First-principles data

Within r2SCAN+rVV10, NaLiMgSiTe$_{4}$ [I-4] is found to have a cell volume V of 503.0 Å³, a number of formula units Z of 2 and a volume per atom of 31.44 Å³.
Within DFT (r2SCAN), La2Cu4Zn3In [P-4m2] is found to have a unit cell volume of 189.9 Å³ and a number of formula units Z of 1.
Within PET-OMat-S (machine-learned potential), Ba$_{4}$CaZn [P4/mmm] is found to have a cell volume (6 atoms) of 302.0 Å³.
C$_{10}$H$_{10}$Br$_{2}$N$_{2}$ [P-1] was studied in rVV10, where its unit cell volume (Z = 1) equals 277.8 Å³ and its volume per atom equals 11.58 Å³.
Within MS-B86bl, TiMoSiC$_{3}$ [P3m1] is found to have a unit-cell volume of 146.6 Å³, a number of formula units Z of 2 and a volume per atom of 12.22 Å³.
Within DFT (PBEsol), RbLiTa2O6 [R32] is found to have a cell volume (hexagonal axes) of 372.3 Å³ and a number of formula units Z of 3.
GdPd$_{3}$ [Pm-3m] was studied in DFT (PBEsol), where its conventional cell volume equals 67.64 Å³, its number of atoms in the cell equals 4 and its volume per atom equals 16.91 Å³.
BaAg$_{9}$ [C2/m] was studied in DFT (PBEsol), where its unit cell volume equals 855.6 Å³ and its number of atoms in the cell equals 40.
Within DFT (r2SCAN), Co$_{2}$Pd$_{7}$Te$_{6}$ [C2] is found to have a cell volume (Z = 2) of 628.5 Å³ and a volume per atom of 20.95 Å³.
TlYTe$_{2}$ [R-3m] was studied in DFT (r2SCAN), where its cell volume V (hexagonal axes, 12 atoms) equals 419.5 Å³.
Ta$_{2}$Au [I4/mmm] was studied in DFT (PBE), where its volume of the unit cell equals 108.8 Å³ and its number of formula units Z equals 2.
K$_{3}$Ta$_{2}$AsS$_{11}$ [Cc] was studied in DFT (r2SCAN), where its conventional cell volume (68 atoms) equals 1733 Å³.
Within DFT (LDA), InSc3O6 [R-3] is found to have a conventional cell volume (hexagonal axes) of 365.1 Å³, a number of formula units Z of 3 and a volume per atom of 12.17 Å³.
Within Stillinger-Weber (force field), Cd$_{3}$STe$_{2}$ [P6$_{3}$mc] is found to have a unit cell volume of 368.6 Å³ and a number of atoms in the cell of 12.
Within DFT (r2SCAN), actinium(III) oxide [P-3m1] is found to have a volume of the unit cell of 91.75 Å³, a number of atoms in the cell of 5 and a volume per atom of 18.35 Å³.
Sn$_{6}$B$_{3}$O$_{9}$BrCl$_{2}$ [R3] was studied in SevenNet-0 (machine-learned potential), where its cell volume V (hexagonal axes, Z = 3) equals 1217 Å³ and its volume per atom equals 19.32 Å³.
V$_{3}$WAl$_{2}$C$_{2}$ [P3m1] was studied in PET-OMAD-S (machine-learned potential), where its unit cell volume (Z = 1) equals 96.58 Å³ and its volume per atom equals 12.07 Å³.
Within DFT (r2SCAN), BaCa$_{2}$MgZn$_{4}$ [R-3m] is found to have a cell volume (hexagonal axes) of 639.8 Å³ and a number of atoms in the cell of 24.
Within DFT (r2SCAN), Sr$_{6}$ZrO$_{8}$ [Fm-3m] is found to have a unit cell volume (60 atoms) of 1044 Å³.
Within r2SCAN-L, Pb$_{2}$SSe [I4$_{1}$/amd] is found to have a volume of the conventional unit cell (16 atoms) of 451.8 Å³ and a volume per atom of 28.24 Å³.
Ga3P2As [C222] was studied in DFT (r2SCAN), where its unit-cell volume (24 atoms) equals 505.0 Å³ and its volume per atom equals 21.04 Å³.
Within DFT (PBEsol), MgZn$_{2}$O$_{3}$ [I-4m2] is found to have a volume of the unit cell (12 atoms) of 142.2 Å³.
Within PET-OMat-S (machine-learned potential), scheelite-type silver metaperiodate is found to have a volume of the conventional unit cell (24 atoms) of 359.2 Å³ and a volume per atom of 14.97 Å³.
BiInO$_{2}$Te [I4mm] was studied in DFT (LDA), where its volume of the conventional unit cell (10 atoms) equals 182.3 Å³.